SrNbO3 (strontium niobium oxide) (Imma, orthorhombic) by PBEsol => conventional cell volume 258.3 Å³, number of formula units Z 4, volume per atom 12.91 Å³
SiGe (P3m1) by PBE => conventional cell volume (6 atoms) 132.6 Å³, volume per atom 22.10 Å³
ordered Ge0.8Si0.2C (R3m, rhombohedral) by rev-vdW-DF2 => conventional cell volume (hexagonal axes) 379.9 Å³, number of atoms in the cell 30
Bi4GeTe7 (P-3m1, trigonal) by LDA => conventional cell volume (Z = 1) 381.4 Å³, volume per atom 31.78 Å³
SrNd2Te4 (I-42d) by PBE => conventional cell volume 908.3 Å³, number of atoms in the cell 28
AsCa4CuS3 (P63/mmc, hexagonal) by r²SCANh => conventional cell volume (18 atoms) 398.5 Å³
Co-Zn compound CoZn8 (I4/mmm, tetragonal) by r2SCAN => conventional cell volume 241.6 Å³, number of formula units Z 2
Ca2InNb3O10 (P21) by r2SCAN => conventional cell volume 453.1 Å³, number of formula units Z 2, volume per atom 14.16 Å³
Ba24Sc23SbO60 (Pm) by r2SCAN => conventional cell volume (108 atoms) 1691 Å³
ordered Hf0.5Zr1.5In (P-3m1, trigonal) by PBEsol => conventional cell volume (6 atoms) 128.8 Å³, volume per atom 21.47 Å³
CuMgO2 (copper magnesium oxide) (I41/amd, tetragonal) by r²SCAN+U => conventional cell volume (32 atoms) 309.1 Å³
Pd4Pt4Bi (I4/mmm) by r²SCAN+rVV10 => conventional cell volume 283.7 Å³, number of atoms in the cell 18, volume per atom 15.76 Å³
Ga2Ir2MgNiZr3 (Amm2, orthorhombic) by HSE06 => conventional cell volume (Z = 2) 307.1 Å³, volume per atom 17.06 Å³
NbFeAs (niobium iron arsenide) (F-43m, cubic) by LDA => conventional cell volume 174.9 Å³, number of atoms in the cell 12, volume per atom 14.58 Å³
AsHgI3Zn2 (Pm, monoclinic) by r2SCAN => conventional cell volume (7 atoms) 243.9 Å³, volume per atom 34.84 Å³
MgMn3Se4 (magnesium manganese selenide) (P-4m2, tetragonal) by SevenNet-0 (machine-learned potential) => conventional cell volume (8 atoms) 212.0 Å³
K-Y-Cu compound KYCu10 (P6/mmm, hexagonal) by PBEsol => conventional cell volume 176.6 Å³, number of formula units Z 1, volume per atom 14.72 Å³
K2TaNbO6 (potassium tantalum niobium oxide) (P4/mmm, tetragonal) by r²SCAN+rVV10 => conventional cell volume 128.5 Å³, number of formula units Z 1
Na3ScF6 (Fm-3m) by HSE06 => conventional cell volume (Z = 4) 584.0 Å³
La-Pt-Mg compound La2Pt2Mg (P4/mbm, tetragonal) by LDA => conventional cell volume (Z = 2) 232.2 Å³
lutetium tungstate (R-3c, rhombohedral) by r2SCAN => conventional cell volume (hexagonal axes, Z = 6) 2146 Å³
Ba-Sr-La-Ca compound Ba2SrLa3Ca6 (I4mm, tetragonal) by HISS => conventional cell volume (24 atoms) 1150 Å³, volume per atom 47.92 Å³
CaYNO (P4/mmm) by MACE-MPA-0 (machine-learned potential) => conventional cell volume (4 atoms) 58.05 Å³, volume per atom 14.51 Å³
TlCu3O2 (thallium copper oxide) (R-3m, rhombohedral) by SevenNet-l3i5 (machine-learned potential) => conventional cell volume (hexagonal axes, Z = 3) 296.6 Å³, volume per atom 16.48 Å³
Ba-Ga-Bi compound BaGaBi (P3m1, trigonal) by MS2 => conventional cell volume (3 atoms) 99.74 Å³
Al2MoTe4 (aluminum molybdenum telluride) (C2/m, monoclinic) by r²SCAN+rVV10 => conventional cell volume 2773 Å³, number of formula units Z 12
HfVO4 (P4/mmm) by PET-OMat-S (machine-learned potential) => conventional cell volume (Z = 1) 60.62 Å³, volume per atom 10.10 Å³
cubic perovskite AlBiO3 (Pm-3m) by PBEsol => conventional cell volume (Z = 1) 52.84 Å³, volume per atom 10.57 Å³
V-Fe-Zn compound VFeZn (I4mm, tetragonal) by r2SCAN => conventional cell volume (6 atoms) 78.96 Å³, volume per atom 13.16 Å³
Mg-Pt-Ga compound MgPt2Ga (P4/mmm, tetragonal) by r2SCAN => conventional cell volume (Z = 1) 59.72 Å³
InTiNbN4 (indium titanium niobium nitride) (Cmc21, orthorhombic) by r2SCAN => conventional cell volume 312.8 Å³, number of formula units Z 4
Ti-Zn-Al compound TiZn2Al (P4/mmm, tetragonal) by r²SCAN+SOC => conventional cell volume 58.98 Å³, number of formula units Z 1